Calculated properties

When monoclinic RbNaWS4 (#11) is calculated with r²SCAN+rVV10, the E_hull is 3 meV per atom, the cohesive energy per atom is 4.30 eV atom⁻¹, the crystal density is 3.63 g/cm³ and the formation energy with SOC is -1.058 eV atom⁻¹.

We ran r²SCAN+U on monoclinic SrLa2Co3O9 (#15) and found that its E_hull is 22 meV per atom and its crystal density is 6.48 g/cm³.

When monoclinic CuS2Br (#14) is calculated with r²SCAN+rVV10, the E_hull is 0.0 meV per atom, the cohesive energy per atom is 3.19 eV atom⁻¹ and the crystal density is 3.72 g/cm³.

We ran r²SCAN+rVV10 on monoclinic Ag2Hg7P8I6 (#12) and found that its E_hull is 0.0 meV per atom, its cohesive energy per atom is 2.33 eV atom⁻¹, its crystal density is 7.31 g/cm³ and its formation energy with SOC is -0.220 eV atom⁻¹.

When monoclinic Ce2O(CN2)2 (#15) is calculated with r2SCAN, the E_hull is 7 meV per atom, the cohesive energy per atom is 6.44 eV atom⁻¹ and the crystal density is 5.15 g/cm³.

When orthorhombic Mo2SBr2 (#63) is calculated with r²SCAN+rVV10, the E_hull is 0.0 meV per atom, the cohesive energy per atom is 4.43 eV atom⁻¹ and the crystal density is 5.54 g/cm³. In experiments on it, the density is 5.656 g/cm³ (single crystal, 297 K, X-ray density, single-crystal XRD).

When monoclinic TlHg3Cl7 (#12) is calculated with r²SCAN+rVV10, the E_hull is 22 meV per atom, the cohesive energy per atom is 2.16 eV atom⁻¹, the crystal density is 5.99 g/cm³ and the formation energy with SOC is -0.883 eV atom⁻¹.

We ran r2SCAN on monoclinic TlEu(CO3)2 (#15) and found that its E_hull is 0.0 meV per atom, its cohesive energy per atom is 5.56 eV atom⁻¹, its crystal density is 5.63 g/cm³ and its formation energy with SOC is -1.896 eV atom⁻¹.